First-principles data

Task: estimate the r²SCAN result for monoclinic Na$_2$In$_3$Ge (Cm).
Answer: mean imaginary dielectric constant ε₂ due to interband transitions at wavelengths of 800 to 2500 nm 17

Q: What does r2SCAN + SOC give for monoclinic ScIrO$_4$ (P2$_1$/c)?
A: The magnetic anisotropy energy density is 28.7 MJ/m³ and the magnetocrystalline energy is 12 meV per magnetic atom.

Q: What does strained cells' levels (r2SCAN, without spin-orbit coupling) give for triclinic Tl$_4$Si$_2$Te$_5$Se (P$\bar{1}$)?
A: The deformation potential Ξ of the conduction band is 0.6 eV.

Task: estimate the r²SCAN result for Ir2NiGa (P4/mmm).
Answer: electron occupation of the 4p subshell per gallium atom 2.3 and mean energy of the filled gallium 4p states measured from the Fermi level -5.17 eV

Q: What does r2SCAN+rVV10 give for Cs2Rb3InI6 (C2/m)?
A: The distance between the nearest indium and iodine atoms is 3.57 Å, the distance between the nearest rubidium and iodine atoms is 3.60 Å and the distance between the nearest cesium and iodine atoms is 3.77 Å.

Q: What does r²SCAN give for monoclinic Ni$_7$In$_2$GaAs$_2$ (C2/m)?
A: The C$_{abs}$/V of a small sphere in water (400–700 nm) is 17 μm²/μm³ and the C$_{abs}$/V of a small sphere in water (700–1350 nm) is 3.6 μm²/μm³.

Q: What does r2SCAN+rVV10 give for orthorhombic SrGa$_4$Te$_7$ (Pmn2$_1$)?
A: The band center ε_5p − E$_{VBM}$ of occupied Te states is -2.10 eV.

Q: What does r²SCAN give for tetragonal Ba$_2$AgAu$_2$ (P4/mbm)?
A: The electric field gradient (EFG) V$_{zz}$ at barium nuclei is -5.82 ×10²¹ V/m², the quadrupole asymmetry parameter for barium is 0.73, the unsigned quadrupole coupling constant (QCC) of Ba is 33.2 MHz, the highest nuclear quadrupole resonance frequency of barium is 18.0 MHz, the electric field gradient (EFG) V$_{zz}$ at silver nuclei is 5.15 ×10²¹ V/m² and the quadrupole asymmetry parameter for silver is 0.00.